Simulation summary

zinc-blende InN (1 1 0), InN-terminated, with InN beneath
functional: DFT-r2SCAN
mean of the two principal surface stresses (tension positive): -0.4 N/m

tetragonal Ba4In2Te2Se5 (P4/mbm), F on the Se site, Wyckoff position 2a (0, 0, 0)
functional: r²SCAN+rVV10 with HSE06 band edges
unpaired electron number in the q = +1 state: 0.00
unpaired electron number in the q = 0 state: 1
unpaired electron number in the q = -1 state: 0.00

LBO (LiB3O5)
functional: DFT-r2SCAN
frequency of the most intense Raman mode: 764 cm^-1
area percentage of the strongest Raman peak: 14
scattering efficiency per unit path length and solid angle of the strongest Raman peak: 7.9 ×10⁻⁹ per cm per sr
Raman scattering efficiency integrated over the whole spectrum: 58 ×10⁻⁹ per cm per sr
mean optical dielectric constant: 2.56

AuIn8Bi2, (100) film, about 8 Å thick (on the ordered crystal's own axes), with Sn for the outermost In
functional: DFT (LDA)
work function Φ: 4.26 eV

triclinic FeV2(PO4)3 (P-1)
functional: r²SCAN+U
mean Bader effective charge QB of Fe: 1.58 e
mean Bader effective charge QB of V: 2.20 e
mean Bader effective charge QB of P: 3.90 e
mean Bader effective charge QB of O: -1.47 e

monoclinic AgGaO(SeO4) (C2/c)
functional: DFT-r2SCAN
C44: 17.3 GPa
C55: 50.3 GPa
C66: 17.5 GPa
C15: 3.5 GPa
C25: -5.9 GPa
C35: -28.1 GPa

tetragonal Y2MgIr3Ga4 (P-4m2)
functional: DFT-r2SCAN
average Bader volume of Y: 15.4 Å3
average Bader volume of Mg: 5.7 Å3
average Bader volume of Ir: 26.7 Å3
average Bader volume of Ga: 16.5 Å3

Y4P2SeS (P2/m)
functional: DFT-r2SCAN
density of electronic states at εF: 0.33 per eV per atom

Sr3MgIn3 (C2/m)
functional: DFT-r2SCAN
Sr-4d N(EF) per eV per Sr atom: 0.62
In-5s N(EF) per eV per In atom: 0.026
In-5p N(EF) per eV per In atom: 1.05

cubic Al (111)/trigonal ZrS2 (0001) junction
functional: r²SCAN+rVV10
minimum atom–atom distance between film and substrate: 2.49 Å
interface dipole (ID): -1.29 eV

triclinic Li2C2O2N8·4H2O (P-1)
functional: r²SCAN+rVV10
isochoric specific heat capacity (298 K): 1.25 kJ/(kg K)

monoclinic Y4FeCl4 (C2/c)
functional: r²SCAN+rVV10
ΔEf: -1.62 eV per atom

tetragonal YGe2TaO8 (I-4m2)
functional: DFT-HSE06
calculated VBM–CBM gap: 5.33 eV

orthorhombic Co2Ni3Pt3 (Pmmm)
functional: r²SCAN+SOC
mL(Co) with spins along the a direction: 0.102 μ_B
orbital magnetic moment of cobalt with spins along the b axis: 0.085 μ_B

IrPTe (Pbca), at 600 K
functional: DFT-r2SCAN
median heat-carrier MFP: 56 nm
median phonon group velocity (heat-carrying modes): 2.5 km s⁻¹
median relaxation time τ of the heat carriers: 28 ps

hexagonal ordered Mg0.75Cd0.25O (P-6m2)
functional: SevenNet-0 (machine-learned potential)
lowest optical phonon frequency at Γ (imaginary shown as negative): 108.5 cm^-1